Simulation summary

AgAl2O7B2 in C2 by r2SCAN → magnetisation 0.076 T
P-4m2 InGaAs2(100) [zincblende (110)] on I-4 ZnGa2Te4(100) by r²SCAN+rVV10 → work of separation 0.41 J/m², shortest distance across 2.59 Å, interface dipole -0.14 eV